Calculated properties

CuSbS (space group Pmn21) by r2SCAN -> average volume per atom 19.7 Å^3/atom
monoclinic Zn₂Sb₂S₅ (space group Pc, monoclinic) by r2SCAN+rVV10 -> average volume per atom 23.0 Å^3/atom
TaTi3P4 (space group C2), at 8 GPa by r2SCAN -> average volume per atom 14.9 Å^3/atom
Gd3ScO (space group Pm-3m) by AM05+U (remark: not the ground state) -> average volume per atom 23.1 Å^3/atom
Pt2Pd3 (space group I4/mmm), +1.5% biaxial strain in the (110) plane by EAM (force field) -> average volume per atom 14.8 Å^3/atom
tetragonal AgAu₂Zn (space group P4/mmm, tetragonal) by r2SCAN -> average volume per atom 16.5 Å^3/atom
tetragonal ordered SnSe₀.₅Te₀.₅ (space group P4/mmm, tetragonal) by PBEsol -> average volume per atom 28.9 Å^3/atom
rhombohedral PbSnSSe (space group R3m, rhombohedral), +2.4% (0001) biaxial strain by PBE0-1/3 -> average volume per atom 27.7 Å^3/atom